CeRu₂Si₂ in I4/mmm was studied in r2SCAN+D4, where its Ce spin moment equals 0.82 Bohr magnetons.